Calculated properties

ordered In₀.₅Ga₀.₅Sb₀.₂₅As₀.₇₅ (Pm) | DFT-PBEsol | unit cell volume (8 atoms) 214.9 Å³